Simulation summary

r2SCAN meta-GGA run on Sr2Pd3GaSn4 (space group P-4m2) finished: L* value = 81, CIELAB a* = -1, CIE 1976 b* coordinate = 13, chroma (C*_ab) = 13